First-principles data

orthorhombic ClKO$_4$ / r2SCAN / bulk over shear modulus: 2.22 / longitudinal sound speed: 3.67 km/s / transverse sound speed: 1.94 km/s / mean sound speed: 2.17 km/s / Debye temperature: 263 K / minimum lattice thermal conductivity: 0.69 W/(m K)
CuNi$_2$O$_4$ (Fd$\bar{3}$m) / r²SCAN+U / field gradient Vzz (Cu): 0.00 ×10²¹ V/m² / field gradient Vzz (Ni): 0.02 ×10²¹ V/m² / field gradient Vzz (O): 1.90 ×10²¹ V/m² / field gradient's asymmetry (O): 0.00 / quadrupole coupling size (O): 1.18 MHz / highest NQR line (O): 0.353 MHz
Br$_2$CdO$_2$Sr$_2$ (C2/m) / r²SCAN+D3(BJ) (remark: without LO-TO splitting) / highest zone-center phonon frequency: 573 cm⁻¹
HgMgO$_2$ (R$\bar{3}$m), $\mathrm{Li_{Mg}}$, in equilibrium with the phases into which the crystal would decompose / r²SCAN with HSE06 band edges (remark: further charges may be stable) / formation energy with Fermi level in mid gap: 1.49 eV
Ti5Al2CN2 (R3m) / r2SCAN / computed band gap: 0.00 eV
Ag$_2$GeHgS$_4$ (I$\bar{4}$2m), $\mathrm{V_{S}}$ / HSE06 / transition level above valence band (+2/0): 0.65 eV / transition level below conduction band (+2/0): 0.57 eV
AgI$_4$La (C2/m) / r²SCAN+rVV10 shifted to the HSE06 gap / refractive index at long wavelengths: 2.17 / electronic permittivity: 4.70 / refractive index at 589 nm: 2.28 / birefringence at long wavelengths: 0.061 / birefringence at 589 nm: 0.085 / onset of direct absorption at 1 per μm: 3.24 eV
Ba$_2$HO$_9$V$_3$ (P2$_1$/m) / r²SCAN+U / formation energy: -2.73 eV per atom
AgOSeY (P4/nmm) / r2SCAN / volume: 18.3 Å³ per atom
C$_4$W$_4$Y (I4/m) / r2SCAN / density: 12.85 g/cm³ / energy above competing phases: 81 meV/atom / cohesive energy: 7.57 eV/atom / states at Fermi level: 0.42 per eV per atom
AgO$_{12}$P$_3$Sn$_2$ (R$\bar{3}$) / r2SCAN / energy above hull: 0.0 meV/atom / cohesive energy: 5.05 eV/atom / density: 4.41 g/cm³ / formation energy with spin-orbit coupling: -2.068 eV/atom
Ga$_3$InN$_4$ (P3m1), $\mathrm{N_{Ga}}$, site 1b at 1/3 2/3 0.74, in equilibrium with the phases into which the crystal would decompose / r²SCAN with HSE06 band edges (remark: further charges may be stable) / formation energy with Fermi level at valence band top (charge +2): 3.92 eV / formation energy with Fermi level at valence band top (charge +1): 4.96 eV / formation energy with Fermi level at valence band top (charge 0): 5.90 eV
MgO$_7$P$_2$Sn (P$\bar{1}$) / r2SCAN / energy above hull: 67 meV/atom / cohesive energy: 5.23 eV/atom / density: 3.79 g/cm³ / formation energy with spin-orbit coupling: -2.347 eV/atom
ν-BO$_3$Sm, at 600 K / r2SCAN / lattice thermal conductivity within one 100 nm grain (a): 1.7 W/(m K) / lattice thermal conductivity within one 100 nm grain (b): 1.7 W/(m K) / lattice thermal conductivity within one 100 nm grain (c): 1.7 W/(m K)
Br$_2$Mn (R$\bar{3}$m) / r²SCAN+U+rVV10 / mean electron effective mass: 1.60 electron masses
As$_4$Cd$_2$GeSn (I$\bar{4}$) / r²SCAN+rVV10 / volume: 26.4 Å³ per atom